## cubic ordered Al₀.₂₅In₀.₇₅Se (space group Pm-3m)
PET-OMat-S (machine-learned potential) results
unit cell volume: 199.1 Å³
number of atoms in the cell: 8

## Cu3AlGa2Te6 (space group P31m)
PBEsol results
unit cell volume (Z = 1): 323.3 Å³
volume per atom: 26.95 Å³

## tetragonal MnSb₂ (manganese diantimonide) (space group I4/mcm)
HSEsol results
unit-cell volume: 264.9 Å³
number of formula units Z: 4

## cubic AlHf₃ (space group Pm-3m)
r²SCAN results
conventional cell volume: 80.60 Å³
number of formula units Z: 1